r2SCAN with HSE06 band edges predicts that a substitutional Zr impurity at the Nd site (Zr_Nd) in NdEr3S6 (#11) (remark: further charges may be stable) has a non-4f unpaired-electron count for net charge +1 of 0.00 and a non-4f unpaired-electron count for net charge 0 of 1. r2SCAN gives LaMgNi2Ga2 (#164) (3 GPa) (remark: without LO-TO splitting) a top zone-centre optical mode of 321 cm-1. r2SCAN+rVV10 gives Na2Cr2VTe6 (#12) a DOS(E_F) (with SOC) of 0.27 per eV per atom. r2SCAN+rVV10 shifted to the HSE06 gap gives NaCaBrCl2 (#11) a direct absorption onset at α = 1 μm⁻¹ of 5.97 eV, a calculated optical absorption onset relative to E_g of 0.14 eV, a direct absorption onset at α = 10 μm⁻¹ of 6.68 eV, a 589 nm absorption coefficient due to k-conserving transitions of 0.00 per μm and an ideal PCE at 0.5 μm absorber thickness (direct transitions only) of 0.0 %. PBEsol gives iodide of Millon's base (Hg2NI) (fixed Hg2NBr cell) an electron band mass of 0.24 m_0. HSE06 gives KBaFe2Br8 (#1) a maximum absolute local magnetic moment on Fe (atomic-sphere integration) of 3.92 μ_B and a maximum absolute local magnetic moment on Br (atomic-sphere integration) of 0.14 μ_B. r2SCAN predicts that Zr2Pd9Sb (#123) has an unscreened plasma energy of the conduction electrons of 2.50 eV, a lowest unscreened intraband plasma energy over electric-field directions of 1.51 eV, a solar absorptance of an opaque sample of 42 %, a luminous transmittance of a 10 nm thick film of 11 %, a width of the photon-energy range with hyperbolic dispersion of 0.00 eV and a mean ε2 over 800–2500 nm (interband only, no Drude term) of 32. r2SCAN gives Sr2ZnGa (#123) a width of the photon-energy range with hyperbolic dispersion of 0.00 eV and a mean ε2 over 800–2500 nm (interband only, no Drude term) of 31. r2SCAN gives La3Y5O12 (#1) a k²_max (thickness-shear mode) of 0.2 %, a maximum e_31,f of a clamped film of 0.11 C/m2 and a maximum thin-film energy harvesting figure of merit of 0.09 GPa. r2SCAN+rVV10 predicts that melt-quenched amorphous In2O3–Al2O3 (62 mol% In2O3, 38 mol% Al2O3) (remark: a learned potential made the glass) has a clamped-ion relative permittivity of 3.78 and a static dielectric constant (electronic + ionic) of 13.6. r2SCAN predicts that V3Ni12Zn (#123) has a largest sphere-integrated spin magnetic moment of 0.96 μ_B. LDA gives CaLa2O2 (#139) an average DOS within approximately ±0.2 eV of the Fermi level of 1.091 states/eV per atom, an arithmetic mean of the Voigt and Reuss shear moduli of 17.79 GPa, a Young's modulus E in the Hill approximation of 44.98 GPa, an elastic tensor component C11 of 85.08 GPa, an elastic tensor component C12 of 14.36 GPa and an elastic tensor component C13 of 20.10 GPa. MACE-MPA-0 (machine-learned potential) predicts that MgHfZn2 (#225) has an atomic volume of 17.2 Å^3/atom. r2SCAN gives Rh4Al21 (#64) a Bader volume averaged over Rh sites of 36.6 Å³ and a Bader volume averaged over Al sites of 12.6 Å³. PBEsol gives MgLaCuP2 (P3m1) an elastic tensor component C13 of 54.12 GPa, an elastic tensor component C33 of 131.5 GPa, an elastic tensor component C44 of 41.36 GPa, a ν_VRH of 0.269, a longitudinal acoustic velocity (polycrystalline average) of 5.463 km/s and a polycrystalline transverse sound velocity of 3.072 km/s. HSE06 predicts that Cu2ZnSiTe2Se2 (#5) has a calculated VBM–CBM gap of 1.39 eV. r2SCAN gives a neutral vacant Mg site (Va_Mg) in calcium magnesium orthosilicate olivine (μ_Mg at the Mg-rich limit) a defect formation enthalpy ΔH_f of 9.67 eV. HSE03 gives HfCrAs (#189) a calculated VBM–CBM gap of 0.00 eV. r2SCAN+rVV10 predicts that PdN2Se (#63) has a formation energy from the elements of -0.09 eV per atom. HSE06 gives interstitial H in LiVO2(TeO3) (P212121) a (+1/0) charge transition level above the VBM of 1.68 eV and a (+1/0) charge transition level below the CBM of 2.34 eV. r2SCAN gives the monoclinic tungstia(001) surface (#14) an E_surf of 0.47 J/m2. PBEsol gives Cs2NiPt3Ge4 (C222) a formation energy from the elements of -0.39 eV per atom. RPA+ on HSE06's orbitals gives interstitial Hf diffusion in zinc blende boron monoarsenide (2+ charge state) (remark: r2SCAN's value in the smaller cell, where this and the later corrections are taken, differs from the larger cell's by 0.24 eV; this method missed its lab check) a migration energy E_m for 3D transport of 2.45 eV. r2SCAN predicts that the Rb2Cd2OSe2(010) surface (#12) (film 6.4 angstroms in thickness) has a conduction band minimum below the vacuum level of 2.71 eV. r2SCAN+SOC gives NbTe (niobium monotelluride) (#187) an average DOS within approximately ±0.4 eV of the Fermi level of 0.655 states/eV per atom. r2SCAN with spin–orbit coupling predicts that holes in Ag3VSeS3 (#160) (remark: The undoped crystal's own electrons and holes change the coefficient by 10 μV/K or more up to 10¹⁸ per cm³ at 600 K and up to 10¹⁹ at 900 K, and the second set's often at heavier doping and lower temperature too. Those values hang on the gap, and on giving electrons and holes the same relaxation time. r2SCAN usually makes a gap too narrow. HSE06 gives these bands a gap of 1.67 eV) has a Seebeck coefficient at 300 K and a carrier concentration of 1e+18 cm⁻³ of 562 μV/K, a Seebeck coefficient at 300 K and a carrier concentration of 1e+19 cm⁻³ of 366 μV/K, a Seebeck coefficient at 300 K and a carrier concentration of 1e+20 cm⁻³ of 189 μV/K and a Seebeck coefficient at 300 K and a carrier concentration of 1e+21 cm⁻³ of 70 μV/K. evGW0@r2SCAN gives ZnAl2S4 (R-3m) a calculated lowest direct bandgap of 3.168 eV. HSE06 with spin–orbit coupling predicts that holes in Y6TeO12 (R-3) has a Seebeck coefficient at 300 K and a carrier concentration of 1e+18 cm⁻³ of 767 μV/K, a Seebeck coefficient at 300 K and a carrier concentration of 1e+19 cm⁻³ of 569 μV/K, a Seebeck coefficient at 300 K and a carrier concentration of 1e+20 cm⁻³ of 371 μV/K and a Seebeck coefficient at 300 K and a carrier concentration of 1e+21 cm⁻³ of 178 μV/K. r2SCAN+rVV10 gives C5H8N2O2 (#62) a hole effective mass along [010] of 1.8 m_0, a m_h* (∥ a) of 3.5 m_0 and an effective mass of holes in the c direction of 36 m_0. r2SCAN gives YFe10Si2 (#71) a Bader volume averaged over Y sites of 14.0 Å³, a Bader volume averaged over Fe sites of 12.3 Å³ and a Bader volume averaged over Si sites of 15.5 Å³. r2SCAN gives CsH2F3 (#19) a shear modulus of 3.9 GPa, an elastic modulus of 10.4 GPa, a Poisson ratio of 0.34, a density of 3.35 g/cm³, a bulk modulus (K) of 8.2 GPa and a universal anisotropic index of 1.4. HSE06 predicts that Nd2MgSnO6 (#14) has a formation energy from the elements of -2.85 eV per atom.